DFT results

Sc3Mg7 [C2/m]
functional: DFT-r2SCAN
absorption of a small sphere in water (400 to 700 nm): 21 μm²/μm³
absorption of a small sphere in water (700 to 1350 nm): 5.3 μm²/μm³

La-Y-Ir-Al compound LaYIr2Al [Imm2]
functional: DFT-r2SCAN
absorption of a small sphere in water (400 to 700 nm): 14 μm²/μm³
absorption of a small sphere in water (700 to 1350 nm): 5.4 μm²/μm³

La-Au-Zn compound LaAuZn [Pnma]
functional: DFT-r2SCAN
absorption of a small sphere in water (400 to 700 nm): 26 μm²/μm³
absorption of a small sphere in water (700 to 1350 nm): 4.6 μm²/μm³

Ba-Mg-Au-Ga compound BaMg2AuGa [I4mm]
functional: DFT-r2SCAN
absorption of a small sphere in water (400 to 700 nm): 22 μm²/μm³
absorption of a small sphere in water (700 to 1350 nm): 4.8 μm²/μm³